Compound & Symmetry & Functional & Result \\
\hline
RhCu5 & Cmmm & DFT (r2SCAN) & unit cell volume (Z = 2) 142.8 Å³; volume per atom 11.90 Å³ \\
Li2 Nb1 Ru2 Si2 Ta1 & No. 115 & DFT (r2SCAN) & volume of the conventional unit cell 108.6 Å³; number of formula units Z 1 \\
barium lanthanum indate & No. 107 & SevenNet-0 (machine-learned potential) & unit cell volume (Z = 2) 230.0 Å³ \\
PbAs & C2/m & rev-vdW-DF2 & cell volume (24 atoms) 729.3 Å³ \\